Calculated properties

Task: estimate the PET-OMat-S (machine-learned potential) result for YInAl2N4 (C2/m).
Answer: cell volume V (16 atoms) 177.5 Å³

Task: estimate the r²SCAN result for RbAg7Al7MoF32 (P1).
Answer: volume of the conventional unit cell (48 atoms) 596.6 Å³ and volume per atom 12.43 Å³

Task: estimate the PET-MAD-S 1.6+D3(BJ) (machine-learned potential) result for 4H-cadmium(II) bromide.
Answer: cell volume (6 atoms) 171.9 Å³

Q: What does GGA-PBEsol give for Ir3Si (I4/mcm)?
A: The cell volume V (Z = 4) is 217.4 Å³.

Q: What does HSE06 give for LuThO2N (P3m1)?
A: The unit cell volume is 74.35 Å³ and the number of atoms in the cell is 5.

Task: estimate the r²SCAN result for Pb2InNb3O10 (Pmc2_1).
Answer: volume of the unit cell 484.2 Å³ and number of atoms in the cell 32

Task: estimate the r²SCAN result for BaNb3O6 (P6_322).
Answer: unit cell volume 300.4 Å³ and number of atoms in the cell 20

Q: What does GGA-PBEsol give for MoRuIrSi3 (Pmm2)?
A: The volume of the unit cell (Z = 1) is 93.82 Å³.

Q: What does GGA-PBEsol give for Sc4SSe5 (C2/m)?
A: The cell volume V (20 atoms) is 453.1 Å³.

Q: What does r²SCAN give for GaB2As3 (Imm2)?
A: The volume of the unit cell (Z = 2) is 196.4 Å³ and the volume per atom is 16.37 Å³.

Q: What does r²SCAN give for KSb5O12 (Cm)?
A: The unit cell volume (36 atoms) is 546.8 Å³.

Q: What does r²SCAN give for Sc3Ru2Ni (P4/mmm)?
A: The conventional cell volume is 96.42 Å³ and the number of atoms in the cell is 6.

Q: What does GGA-PBE give for Pd4GeSi3 (R3)?
A: The cell volume (hexagonal axes) is 359.4 Å³, the number of formula units Z is 3 and the volume per atom is 14.97 Å³.

Q: What does GFN1-xTB (tight binding) give for Cu5Cl3Br2 (Immm)?
A: The unit cell volume is 359.5 Å³ and the number of formula units Z is 2.

Q: What does GGA-PBE give for Ba2AuBi2 (Imm2)?
A: The cell volume (10 atoms) is 385.0 Å³.

Q: What does r²SCAN give for InGaAlN3 (P63mc)?
A: The cell volume is 148.8 Å³ and the number of formula units Z is 2.

Task: estimate the r2SCAN+rVV10 result for Mg5CrAs4 (Pm).
Answer: cell volume (Z = 1) 205.7 Å³

Q: What does MACE-MPA-0 (machine-learned potential) give for In2PO5 (P-1)?
A: The unit cell volume is 210.9 Å³, the number of atoms in the cell is 16 and the volume per atom is 13.18 Å³.

Task: estimate the GGA-PBEsol result for Na2YbCl4 (I4/mmm).
Answer: volume of the conventional unit cell (Z = 2) 400.9 Å³

Q: What does MACE-MPA-0 (machine-learned potential) give for MnTiZr6 (P-6m2)?
A: The volume of the unit cell is 172.9 Å³, the number of formula units Z is 1 and the volume per atom is 21.62 Å³.

Task: estimate the GGA-PBEsol result for BaAg2P2 (I4/mmm).
Answer: volume of the conventional unit cell (10 atoms) 203.6 Å³ and volume per atom 20.36 Å³

Task: estimate the MACE-MPA-0 (machine-learned potential) result for AgRuOS (R3m).
Answer: unit cell volume (hexagonal axes, 12 atoms) 168.6 Å³

Q: What does r²SCAN give for ScWC2 (P6_3/mmc)?
A: The unit-cell volume (8 atoms) is 88.56 Å³.

Q: What does r²SCAN give for Ti4CuGe3 (I4/mcm)?
A: The conventional cell volume (32 atoms) is 488.0 Å³ and the volume per atom is 15.25 Å³.

Q: What does GGA-PBE give for NaAgAl2S4 (Pc)?
A: The volume of the unit cell is 362.9 Å³ and the number of formula units Z is 2.

Task: estimate the GGA-PBEsol result for Hf4C3N (Pm-3m).
Answer: volume of the conventional unit cell 96.18 Å³, number of atoms in the cell 8 and volume per atom 12.02 Å³

Q: What does GGA-PBE give for MnFe4Pt2Ni3 (Pm)?
A: The unit cell volume (10 atoms) is 126.5 Å³ and the volume per atom is 12.65 Å³.

Q: What does PBE+D3(BJ) give for CuHgI4 (P-4m2)?
A: The unit cell volume (6 atoms) is 214.4 Å³.

Task: estimate the r2SCAN-L result for HfRh2Zn (Pmmm).
Answer: unit cell volume 61.71 Å³ and number of atoms in the cell 4

Q: What does PET-OMAD-S+D3(BJ) (machine-learned potential) give for Cu2GaAlSeS3 (P1)?
A: The cell volume is 146.7 Å³ and the number of atoms in the cell is 8.

Task: estimate the GGA-PBEsol result for potassium hexafluoromolybdate(III) (K3MoF6) (Fm-3m).
Answer: conventional cell volume (Z = 4) 722.7 Å³ and volume per atom 18.07 Å³

Q: What does GGA-PBEsol give for TiPd2O6 (P-31m)?
A: The cell volume V (Z = 1) is 92.13 Å³ and the volume per atom is 10.24 Å³.